Computed values

triclinic TiRhMnTe₄ (space group P1); r²SCAN; distance to the convex hull: 79 meV atom⁻¹; E_coh: 3.78 eV atom⁻¹; N(EF): 0.36 per eV per atom; Sommerfeld parameter γ from the bare DOS at EF: 5.88 mJ/(mol K²); calculated density: 6.93 g/cm^3; formation energy per atom including spin-orbit coupling: -0.571 eV atom⁻¹
monoclinic Sn₆Au₅ (space group C2/m); r²SCAN; distance to the convex hull: 76 meV atom⁻¹; E_coh: 3.38 eV atom⁻¹; N(EF): 0.41 per eV per atom; Sommerfeld parameter γ from the bare DOS at EF: 10.7 mJ/(mol K²); calculated density: 10.23 g/cm^3; formation energy per atom including spin-orbit coupling: -0.052 eV atom⁻¹
tetragonal SnMg₂ScC (space group P4/mmm); r²SCAN; distance to the convex hull: 98 meV atom⁻¹; E_coh: 3.98 eV atom⁻¹; N(EF): 0.46 per eV per atom; Sommerfeld parameter γ from the bare DOS at EF: 5.45 mJ/(mol K²); calculated density: 4.19 g/cm^3; formation energy per atom including spin-orbit coupling: -0.318 eV atom⁻¹
ScHfPd6 (space group P4/mmm); r²SCAN; distance to the convex hull: 0.0 meV atom⁻¹; E_coh: 5.27 eV atom⁻¹; N(EF): 0.24 per eV per atom; Sommerfeld parameter γ from the bare DOS at EF: 4.48 mJ/(mol K²); calculated density: 11.38 g/cm^3; formation energy per atom including spin-orbit coupling: -0.893 eV atom⁻¹
orthorhombic In₉Cu₄Ca₁₁ (space group Cmmm); r²SCAN; distance to the convex hull: 39 meV atom⁻¹; E_coh: 2.94 eV atom⁻¹; N(EF): 0.44 per eV per atom; Sommerfeld parameter γ from the bare DOS at EF: 25.0 mJ/(mol K²); calculated density: 4.69 g/cm^3
monoclinic OsZrSr₂O₆ (space group C2/m); r²SCAN; distance to the convex hull: 21 meV atom⁻¹; E_coh: 6.22 eV atom⁻¹; N(EF): 0.21 per eV per atom; Sommerfeld parameter γ from the bare DOS at EF: 5.0 mJ/(mol K²); calculated density: 7.00 g/cm^3; formation energy per atom including spin-orbit coupling: -2.785 eV atom⁻¹
orthorhombic Au₆Mg₅ (space group Immm); r²SCAN; distance to the convex hull: 58 meV atom⁻¹; E_coh: 3.16 eV atom⁻¹; N(EF): 0.27 per eV per atom; Sommerfeld parameter γ from the bare DOS at EF: 7.0 mJ/(mol K²); calculated density: 10.87 g/cm^3; formation energy per atom including spin-orbit coupling: -0.519 eV atom⁻¹
tetragonal AuCu₈ (space group I4/mmm); r²SCAN; distance to the convex hull: 10 meV atom⁻¹; E_coh: 3.85 eV atom⁻¹; N(EF): 0.29 per eV per atom; Sommerfeld parameter γ from the bare DOS at EF: 6.12 mJ/(mol K²); calculated density: 10.7 g/cm^3; formation energy per atom including spin-orbit coupling: -0.014 eV atom⁻¹